Formula & Space group & Method & G0W0 onset of fast impact ionisation for electrons [eV] & Calculated G0W0 band gap used for the impact ionization rates [eV] & G0W0 onset energy for rapid impact ionization by hot holes [eV] & G0W0 electron lifetime at 15 eV above the CBM [fs] \\
\hline
Mg3SeS2 & No. 9 & G₀W₀@r²SCAN & 9 & 5.07 & 11.1 & 0.67 \\